First-principles data

Crystal, Space group, Functional, Remark, Bulk over shear modulus, Longitudinal sound speed [km/s], Transverse sound speed [km/s], Mean sound speed [km/s], Debye temperature [K], Minimum lattice thermal conductivity [W/(m K)]
MgCdTe2, #31, r²SCAN+rVV10, -, 3.14, 3.46, 1.64, 1.84, 169, 0.36
V3CoRh2, #65, DFT (r2SCAN), "metallic, and in good metals electrons carry most of the heat", 2.44, 6.06, 3.12, 3.49, 443, 1.2
Mg2InBi, #11, r²SCAN+rVV10, "metallic, and in good metals electrons carry most of the heat", 2.74, 3.21, 1.59, 1.79, 181, 0.41
Y2CF, #10, DFT (r2SCAN), "metallic, and in good metals electrons carry most of the heat", 1.73, 5.93, 3.39, 3.77, 427, 1.0
ScVF7, #63, r²SCAN+U, -, 2.97, 6.37, 3.07, 3.45, 440, 1.3
Ba3CaSe4, Cmmm, r²SCAN+rVV10, -, 1.70, 4.02, 2.30, 2.56, 236, 0.46
Cs2Pd3US6, #69, r²SCAN+rVV10, -, 2.20, 3.16, 1.68, 1.87, 188, 0.41
ScRu2B3, #63, DFT (r2SCAN), "metallic, and in good metals electrons carry most of the heat", 1.65, 7.97, 4.61, 5.12, 695, 2.0
Fe3Ni3Pt2, #47, DFT (r2SCAN), "metallic, and in good metals electrons carry most of the heat", 2.15, 5.26, 2.82, 3.15, 404, 1.1
NiPtCuZn, #216, DFT (r2SCAN), "metallic, and in good metals electrons carry most of the heat", 3.67, 4.57, 2.04, 2.31, 295, 0.89
SrYPt2P2, #164, DFT (r2SCAN), "metallic, and in good metals electrons carry most of the heat", 2.28, 4.55, 2.39, 2.68, 291, 0.69
Ba3CaLa2Te6, C2/m, r²SCAN+rVV10, "metallic, and in good metals electrons carry most of the heat", 1.82, 3.64, 2.05, 2.28, 203, 0.38